First-principles data

GeNb2O6 (Cc) was studied in r²SCAN+rVV10, where its magnetic moment equals 0.00 μB per formula unit. CrSBr (Pmmn) was studied in DFT-PBE, where its magnetic moment equals 3.0 μB per formula unit. Within DFT-PBEsol, Sn2InCo9 (P-3m1) (remark: another spin order may be lower) is found to have a magnetic moment of 12.27 μB per formula unit. MgSb2Te4 (R-3m) was studied in rev-vdW-DF2, where its magnetic moment equals 0.00 μB per formula unit. Within r²SCAN+rVV10, AsS3 (P1) is found to have a magnetic moment of 0.00 μB per formula unit. Within r²SCAN+U+rVV10, BiI3-type FeCl3 is found to have a magnetic moment of 0.00 μB per formula unit. AlN3Cl2 (P-1) was studied in r²SCAN+rVV10, where its magnetic moment equals 0.00 μB per formula unit. Cu2TeSe (P4mm) was studied in r²SCAN+rVV10, where its magnetic moment equals 0.00 μB per formula unit. Sn15Pt16MoMg32 (P1) was studied in DFT (r2SCAN), where its magnetic moment equals 0.00 μB per formula unit. Within DFT (r2SCAN), Cd4PoSe3 (I-42m) is found to have a magnetic moment of 0.00 μB per formula unit. CoLuTe (F-43m) was studied in DFT (r2SCAN), where its magnetic moment equals 0.00 μB per formula unit. Ca2Pd4GeSb (Pmn21) was studied in DFT-PBEsol, where its magnetic moment equals 0.00 μB per formula unit. Within r²SCAN+rVV10, CdAg2GeS4 (Pna21) is found to have a magnetic moment of 0.00 μB per formula unit. Within r²SCAN+rVV10, VLa3Sb5 (P63/mcm) is found to have a magnetic moment of 1.79 μB per formula unit. MoSc (Pm-3m) was studied in DFT (r2SCAN), where its magnetic moment equals 0.00 μB per formula unit. MnTl2NaO3 (P42/mnm) was studied in PBE+U, where its magnetic moment equals 0.00 μB per formula unit.